Simulation summary

Q: What does DFT (r2SCAN) give for trigonal GdRh3Pb2 (P-3m1)?
A: The unit cell volume (Z = 1) is 115.0 Å³.

Q: What does GFN1-xTB (tight binding) give for hexagonal diamond Si?
A: The unit cell volume is 88.11 Å³ and the number of atoms in the cell is 4.

Task: estimate the SCAN+rVV10 result for tetragonal Ag2BaSrSb2 (P-4m2).
Answer: unit cell volume 194.1 Å³, number of atoms in the cell 6 and volume per atom 32.35 Å³

Q: What does DFT (PBE) give for monoclinic Li3Si (C2/m)?
A: The unit cell volume (Z = 6) is 411.4 Å³ and the volume per atom is 17.14 Å³.

Q: What does TM give for tetragonal In2Al2NAs3 (P-4m2)?
A: The unit cell volume is 174.6 Å³ and the number of formula units Z is 1.

Q: What does revTPSS give for tetragonal Cr2Mn3Al (P4/mmm)?
A: The unit cell volume is 66.36 Å³ and the number of atoms in the cell is 6.

Q: What does r2SCAN0 give for Cs2RbBa2W2O8(AsO4) (P-1)?
A: The unit cell volume is 857.2 Å³ and the number of formula units Z is 2.

Task: estimate the hybrid DFT (HSE06) result for α-BiB3O6 (C2).
Answer: unit cell volume 237.2 Å³ and number of atoms in the cell 20

Task: estimate the BEEF-vdW result for MgAu2Sn (P4/mmm).
Answer: unit cell volume 82.80 Å³ and number of formula units Z 1

Q: What does r2SCAN+U give for orthorhombic CuPt3O4 (Cmmm)?
A: The unit cell volume is 198.1 Å³ and the number of atoms in the cell is 16.

Q: What does DFT (r2SCAN) give for monoclinic YbHO2?
A: The unit cell volume is 81.82 Å³ and the number of formula units Z is 2.

Q: What does rev-vdW-DF2 give for rhombohedral PtSnBr6 (R-3)?
A: The unit cell volume (hexagonal axes, 24 atoms) is 701.3 Å³.

Task: estimate the DFT (r2SCAN) result for monoclinic Nb4W3Mo4 (C2/m).
Answer: unit cell volume 361.7 Å³ and number of atoms in the cell 22

Q: What does DFT (r2SCAN) give for monoclinic CoHf4S8 (C2/m)?
A: The unit cell volume is 521.8 Å³ and the number of atoms in the cell is 26.

Q: What does DFT (LDA) give for rutile TiO2 (P42/mnm)?
A: The unit cell volume (6 atoms) is 60.81 Å³.

Task: estimate the RPBE result for Sc3In2N5 (I4/mmm).
Answer: unit cell volume 248.8 Å³ and number of atoms in the cell 20

Q: What does r2SCAN+D4 give for Ge2Si5H2 (Pm)?
A: The unit cell volume is 1624 Å³ and the number of formula units Z is 8.

Task: estimate the MACE-MPA-0 (machine-learned potential) result for rhombohedral IrNi3Si8 (R-3m).
Answer: unit cell volume (hexagonal axes) 504.4 Å³ and number of formula units Z 3

Q: What does DFT (r2SCAN) give for tetragonal BaCN2?
A: The unit cell volume (16 atoms) is 261.3 Å³.

Task: estimate the DFT (r2SCAN) result for V5Si (Cmmm).
Answer: unit cell volume 156.2 Å³ and number of formula units Z 2

Task: estimate the DFT (r2SCAN) result for rhombohedral Ta3V3Rh2 (R32).
Answer: unit cell volume (hexagonal axes) 365.2 Å³ and number of atoms in the cell 24

Q: What does DFT (PBEsol) give for trigonal Ba3SrNb2O9 (P-3m1)?
A: The unit cell volume (15 atoms) is 232.1 Å³ and the volume per atom is 15.47 Å³.

Task: estimate the HISS result for orthorhombic IrGe2 (Pnnm).
Answer: unit cell volume (Z = 2) 100.4 Å³

Task: estimate the r2SCAN+rVV10 result for trigonal OsIr2 (P3112).
Answer: unit cell volume (9 atoms) 126.2 Å³ and volume per atom 14.02 Å³